{"compound": "Ba2Y2O5", "space_group": "C2/m", "system": "N incorporated on the O sublattice, site 4i at 0.34 0 0.62", "method": "r2SCAN with HSE06 band edges", "ZPL energy for electron capture by the 0 charge state [eV]": 2.52, "reorganization energy for electron capture by the q = 0 defect [eV]": 0.98, "mean energy of the phonons coupled to electron capture by a center of charge 0 [meV]": 45, "S (Huang–Rhys, lower bound) for e⁻ capture at q = 0": 21.6, "luminescence band maximum for radiative capture of an electron by the defect with charge 0 [eV]": 1.55}
{"compound": "hexagonal La2O3", "space_group": "P-3m1", "system": "Mo on La's site", "method": "HSE06", "ZPL energy for electron capture by the +3 charge state [eV]": 2.96, "reorganization energy for electron capture by the q = +3 defect [eV]": 1.14, "mean energy of the phonons coupled to electron capture by a center of charge +3 [meV]": 79, "S (Huang–Rhys, lower bound) for e⁻ capture at q = +3": 14.6, "configuration-coordinate crossing-point barrier for electron capture by the +3 charge state [eV]": 0.72, "luminescence band maximum for radiative capture of an electron by the defect with charge +3 [eV]": 1.81}